DFT results

When Sr2PdTiO6 (P2_1/c, no. 14) is calculated with r2SCAN, the number of electrons in occupied 4d states per Pd atom is 7.8, the centre of gravity of the occupied Pd 4d states with respect to the top of the valence band is -4.06 eV, the number of electrons in occupied 3d states per Ti atom is 2.0, the centre of gravity of the occupied Ti 3d states with respect to the top of the valence band is -3.46 eV, the number of electrons in occupied 2p states per O atom is 5.0 and the centre of gravity of the occupied O 2p states with respect to the top of the valence band is -2.45 eV.

When BaB2S4 (R-3c, no. 167) is calculated with r²SCAN+rVV10, the number of electrons in occupied 5p states per Ba atom is 6.0, the centre of gravity of the occupied Ba 5p states with respect to the top of the valence band is -11.74 eV, the number of electrons in occupied 2p states per B atom is 2.3, the number of electrons in occupied 3p states per S atom is 4.6 and the centre of gravity of the occupied S 3p states with respect to the top of the valence band is -2.10 eV.

When Mg2VIr3 (Cmmm) is calculated with r2SCAN, the number of electrons in occupied 3d states per V atom is 3.8, the barycentre of the filled part of the V 3d band referenced to the Fermi energy is -3.53 eV, the number of electrons in occupied 5d states per Ir atom is 8.3 and the barycentre of the filled part of the Ir 5d band referenced to the Fermi energy is -3.48 eV.

When (NH4)2NaCrF6 (Fm-3m) is calculated with r²SCAN+U, the number of electrons in occupied 2p states per F atom is 5.7 and the centre of gravity of the occupied F 2p states with respect to the top of the valence band is -3.35 eV.

When Ir4Pt (Immm) is calculated with r2SCAN, the number of electrons in occupied 5d states per Ir atom is 7.8, the barycentre of the filled part of the Ir 5d band referenced to the Fermi energy is -3.87 eV, the number of electrons in occupied 5d states per Pt atom is 8.8 and the barycentre of the filled part of the Pt 5d band referenced to the Fermi energy is -4.30 eV.

We ran r2SCAN on half-Heusler ZrPdSn and found that its number of electrons in occupied 5p states per Sn atom is 3.1 and its centre of gravity of the occupied Sn 5p states with respect to the top of the valence band is -2.39 eV.

When Y5Ir2Te2 (Cmce, no. 64) is calculated with r²SCAN+rVV10, the number of electrons in occupied 4d states per Y atom is 2.0, the barycentre of the filled part of the Y 4d band referenced to the Fermi energy is -2.58 eV, the number of electrons in occupied 5d states per Ir atom is 8.1, the barycentre of the filled part of the Ir 5d band referenced to the Fermi energy is -2.61 eV, the number of electrons in occupied 5s states per Te atom is 1.7 and the barycentre of the filled part of the Te 5s band referenced to the Fermi energy is -12.20 eV.

We ran r2SCAN on NaAgMgF4 (Imma) and found that its number of electrons in occupied 4d states per Ag atom is 9.9, its centre of gravity of the occupied Ag 4d states with respect to the top of the valence band is -0.70 eV, its number of electrons in occupied 2p states per F atom is 5.8 and its centre of gravity of the occupied F 2p states with respect to the top of the valence band is -3.47 eV.

We ran r2SCAN on Sc4PdCu2Zn (R-3m) and found that its number of electrons in occupied 3d states per Zn atom is 9.9 and its barycentre of the filled part of the Zn 3d band referenced to the Fermi energy is -7.30 eV.

When Ag2Fe(BO3)2 (P-1) is calculated with r²SCAN+U, the number of electrons in occupied 4d states per Ag atom is 9.7, the barycentre of the filled part of the Ag 4d band referenced to the Fermi energy is -2.54 eV, the number of electrons in occupied 3d states per Fe atom is 5.6, the barycentre of the filled part of the Fe 3d band referenced to the Fermi energy is -6.36 eV, the number of electrons in occupied 2p states per B atom is 1.0 and the barycentre of the filled part of the B 2p band referenced to the Fermi energy is -5.22 eV.

When SrCo2GeN (Cmcm) is calculated with r2SCAN, the number of electrons in occupied 2p states per N atom is 4.3 and the barycentre of the filled part of the N 2p band referenced to the Fermi energy is -4.39 eV.

We ran r²SCAN+U on K4MnMo3O12 (P-1) and found that its number of electrons in occupied 2p states per O atom is 4.9 and its centre of gravity of the occupied O 2p states with respect to the top of the valence band is -3.21 eV.

We ran r²SCAN+U on Ti4O3F9 (C2, no. 5) and found that its number of electrons in occupied 3d states per Ti atom is 1.8, its centre of gravity of the occupied Ti 3d states with respect to the top of the valence band is -6.10 eV, its number of electrons in occupied 2p states per O atom is 4.7, its centre of gravity of the occupied O 2p states with respect to the top of the valence band is -4.88 eV, its number of electrons in occupied 2p states per F atom is 5.6 and its centre of gravity of the occupied F 2p states with respect to the top of the valence band is -6.70 eV.

We ran r2SCAN on La2Ni4Al3 (Cmce, no. 64) and found that its number of electrons in occupied 5d states per La atom is 2.5, its barycentre of the filled part of the La 5d band referenced to the Fermi energy is -2.71 eV, its number of electrons in occupied 4f states per La atom is 0.2, its barycentre of the filled part of the La 4f band referenced to the Fermi energy is -1.81 eV, its number of electrons in occupied 3d states per Ni atom is 8.9 and its barycentre of the filled part of the Ni 3d band referenced to the Fermi energy is -2.05 eV.

When HgZrF6 (Fm-3m, no. 225) is calculated with r2SCAN, the number of electrons in occupied 5d states per Hg atom is 9.9, the centre of gravity of the occupied Hg 5d states with respect to the top of the valence band is -2.97 eV, the number of electrons in occupied 4d states per Zr atom is 1.5, the centre of gravity of the occupied Zr 4d states with respect to the top of the valence band is -2.96 eV, the number of electrons in occupied 2p states per F atom is 5.6 and the centre of gravity of the occupied F 2p states with respect to the top of the valence band is -2.04 eV.

We ran r²SCAN+rVV10 on Cr2PSe6 (P-31m, no. 162) and found that its number of electrons in occupied 3d states per Cr atom is 4.8, its barycentre of the filled part of the Cr 3d band referenced to the Fermi energy is -1.88 eV, its number of electrons in occupied 3p states per P atom is 2.9, its number of electrons in occupied 4p states per Se atom is 4.4 and its barycentre of the filled part of the Se 4p band referenced to the Fermi energy is -2.62 eV.

When ordered CrBr0.5Cl1.5 (Pm, no. 6) is calculated with r²SCAN+U+rVV10, the number of electrons in occupied 3d states per Cr atom is 4.6, the centre of gravity of the occupied Cr 3d states with respect to the top of the valence band is -1.91 eV, the number of electrons in occupied 4p states per Br atom is 5.4, the centre of gravity of the occupied Br 4p states with respect to the top of the valence band is -3.38 eV, the number of electrons in occupied 3p states per Cl atom is 5.5 and the centre of gravity of the occupied Cl 3p states with respect to the top of the valence band is -4.03 eV.

When bismuthyl nitrate (BiO(NO3)) (Aem2, no. 39) is calculated with r²SCAN+rVV10, the number of electrons in occupied 6s states per Bi atom is 1.8, the centre of gravity of the occupied Bi 6s states with respect to the top of the valence band is -7.93 eV, the number of electrons in occupied 6p states per Bi atom is 1.3, the centre of gravity of the occupied Bi 6p states with respect to the top of the valence band is -3.58 eV, the number of electrons in occupied 2p states per N atom is 1.8 and the centre of gravity of the occupied N 2p states with respect to the top of the valence band is -7.78 eV.

When CaMgIn5 (P4/mmm) is calculated with r2SCAN, the number of electrons in occupied 5s states per In atom is 1.4, the barycentre of the filled part of the In 5s band referenced to the Fermi energy is -5.15 eV, the number of electrons in occupied 5p states per In atom is 2.2 and the barycentre of the filled part of the In 5p band referenced to the Fermi energy is -2.72 eV.

We ran r²SCAN+rVV10 on TcH3C2O2Cl2 (P-1) and found that its number of electrons in occupied 4d states per Tc atom is 5.3, its centre of gravity of the occupied Tc 4d states with respect to the top of the valence band is -3.02 eV, its number of electrons in occupied 1s states per H atom is 0.6, its centre of gravity of the occupied H 1s states with respect to the top of the valence band is -4.80 eV, its number of electrons in occupied 2p states per C atom is 2.4 and its centre of gravity of the occupied C 2p states with respect to the top of the valence band is -5.19 eV.

When MgAl2 (P6_3/mmc, no. 194) is calculated with r2SCAN, the number of electrons in occupied 3p states per Al atom is 2.5 and the barycentre of the filled part of the Al 3p band referenced to the Fermi energy is -3.81 eV.

We ran r²SCAN+rVV10 on C16H16CuN2S4 (P21/c) and found that its number of electrons in occupied 2p states per C atom is 2.7, its centre of gravity of the occupied C 2p states with respect to the top of the valence band is -5.94 eV, its number of electrons in occupied 3p states per S atom is 4.3 and its centre of gravity of the occupied S 3p states with respect to the top of the valence band is -3.23 eV.

When C6H5IN2O2 (P-1, no. 2) is calculated with r²SCAN+rVV10, the number of electrons in occupied 2p states per N atom is 3.0, the centre of gravity of the occupied N 2p states with respect to the top of the valence band is -6.60 eV, the number of electrons in occupied 5p states per I atom is 4.9 and the centre of gravity of the occupied I 5p states with respect to the top of the valence band is -2.03 eV.

When TiIrCuZn (I-4m2, no. 119) is calculated with r2SCAN, the number of electrons in occupied 3d states per Ti atom is 3.0, the barycentre of the filled part of the Ti 3d band referenced to the Fermi energy is -2.40 eV, the number of electrons in occupied 5d states per Ir atom is 8.2, the barycentre of the filled part of the Ir 5d band referenced to the Fermi energy is -3.15 eV, the number of electrons in occupied 3d states per Cu atom is 9.7 and the barycentre of the filled part of the Cu 3d band referenced to the Fermi energy is -3.63 eV.